Co2Sn13 in No. 2; r2SCAN (remark: metallic, and in good metals electrons carry most of the heat); K/G 2.31; longitudinal sound velocity 3.47 km s⁻¹; transverse sound velocity 1.82 km s⁻¹; average elastic wave velocity v_m 2.04 km s⁻¹; Debye temperature 205 K; κ_L,min 0.45 W/(m K)
Ba2CuMgMn2F14 in No. 2; r²SCAN+U; K/G 2.16; longitudinal sound velocity 4.44 km s⁻¹; transverse sound velocity 2.37 km s⁻¹; average elastic wave velocity v_m 2.65 km s⁻¹; Debye temperature 334 K; κ_L,min 0.92 W/(m K)
TmCd3 in No. 63; r2SCAN (remark: metallic, and in good metals electrons carry most of the heat); K/G 2.15; longitudinal sound velocity 3.39 km s⁻¹; transverse sound velocity 1.82 km s⁻¹; average elastic wave velocity v_m 2.03 km s⁻¹; Debye temperature 213 K; κ_L,min 0.49 W/(m K)
Sc4CuIn3 in No. 123; r2SCAN (remark: metallic, and in good metals electrons carry most of the heat); K/G 1.94; longitudinal sound velocity 4.72 km s⁻¹; transverse sound velocity 2.61 km s⁻¹; average elastic wave velocity v_m 2.91 km s⁻¹; Debye temperature 314 K; κ_L,min 0.73 W/(m K)
CsPrS2 in No. 194; r²SCAN+rVV10; K/G 1.76; longitudinal sound velocity 4.11 km s⁻¹; transverse sound velocity 2.33 km s⁻¹; average elastic wave velocity v_m 2.60 km s⁻¹; Debye temperature 245 K; κ_L,min 0.49 W/(m K)
samarium gallium garnet (Sm3Ga5O12); r2SCAN; K/G 2.01; longitudinal sound velocity 6.50 km s⁻¹; transverse sound velocity 3.56 km s⁻¹; average elastic wave velocity v_m 3.97 km s⁻¹; Debye temperature 516 K; κ_L,min 1.4 W/(m K); vs observed: longitudinal speed of sound 6.421 km/s (garnet, cubic, 293 K, Hill average of single-crystal constants, ultrasonic pulse), transverse speed of sound 3.522 km/s (garnet, cubic, 293 K, Hill average of single-crystal constants, ultrasonic pulse), Debye temperature 510.5 K (garnet, cubic, 293 K, from elastic constants, Hill average of single-crystal constants, ultrasonic pulse)
Ag2BiAsS4 in Imma; r2SCAN; K/G 3.41; longitudinal sound velocity 4.03 km s⁻¹; transverse sound velocity 1.85 km s⁻¹; average elastic wave velocity v_m 2.09 km s⁻¹; Debye temperature 226 K; κ_L,min 0.57 W/(m K)
V2MoO8 in No. 12; r2SCAN; K/G 2.10; longitudinal sound velocity 8.38 km s⁻¹; transverse sound velocity 4.52 km s⁻¹; average elastic wave velocity v_m 5.05 km s⁻¹; Debye temperature 648 K; κ_L,min 1.8 W/(m K)
NiCr5S8 in P2/m; r2SCAN (remark: metallic, and in good metals electrons carry most of the heat); K/G 1.60; longitudinal sound velocity 6.07 km s⁻¹; transverse sound velocity 3.54 km s⁻¹; average elastic wave velocity v_m 3.93 km s⁻¹; Debye temperature 458 K; κ_L,min 1.1 W/(m K)
Mg8Co in No. 139; r2SCAN (remark: metallic, and in good metals electrons carry most of the heat); K/G 1.85; longitudinal sound velocity 5.62 km s⁻¹; transverse sound velocity 3.15 km s⁻¹; average elastic wave velocity v_m 3.50 km s⁻¹; Debye temperature 381 K; κ_L,min 0.88 W/(m K)
WMnNi6 in No. 123; r2SCAN (remark: metallic, and in good metals electrons carry most of the heat); K/G 2.03; longitudinal sound velocity 5.83 km s⁻¹; transverse sound velocity 3.17 km s⁻¹; average elastic wave velocity v_m 3.54 km s⁻¹; Debye temperature 468 K; κ_L,min 1.3 W/(m K)
ZnTaO3 in P-1; r2SCAN; K/G 3.33; longitudinal sound velocity 5.62 km s⁻¹; transverse sound velocity 2.60 km s⁻¹; average elastic wave velocity v_m 2.93 km s⁻¹; Debye temperature 365 K; κ_L,min 1.1 W/(m K)
Mg5Au4Ge in No. 123; r2SCAN (remark: metallic, and in good metals electrons carry most of the heat); K/G 3.16; longitudinal sound velocity 3.59 km s⁻¹; transverse sound velocity 1.69 km s⁻¹; average elastic wave velocity v_m 1.91 km s⁻¹; Debye temperature 217 K; κ_L,min 0.57 W/(m K)
AgGaGe2Se6 in No. 9; r²SCAN+rVV10; K/G 2.01; longitudinal sound velocity 3.08 km s⁻¹; transverse sound velocity 1.68 km s⁻¹; average elastic wave velocity v_m 1.88 km s⁻¹; Debye temperature 188 K; κ_L,min 0.41 W/(m K)
Zr2SnGeTe2 in No. 115; r2SCAN (remark: metallic, and in good metals electrons carry most of the heat); K/G 1.53; longitudinal sound velocity 4.76 km s⁻¹; transverse sound velocity 2.81 km s⁻¹; average elastic wave velocity v_m 3.11 km s⁻¹; Debye temperature 325 K; κ_L,min 0.71 W/(m K)
Ca6RuGa2 in No. 189; r2SCAN (remark: metallic, and in good metals electrons carry most of the heat); K/G 1.88; longitudinal sound velocity 4.37 km s⁻¹; transverse sound velocity 2.44 km s⁻¹; average elastic wave velocity v_m 2.71 km s⁻¹; Debye temperature 266 K; κ_L,min 0.56 W/(m K)